AlBN$_2$ [#187] / LDA / unit cell volume (Z = 1): 47.48 Å³
MoZrTiSi$_6$ [#3] / r2SCAN / cell volume: 131.2 Å³ / number of atoms in the cell: 9 / volume per atom: 14.58 Å³